Computed values

Calculations on CaMgF4 (space group #15) with r²SCAN+rVV10 yield a net moment of 0.00 μB/formula unit.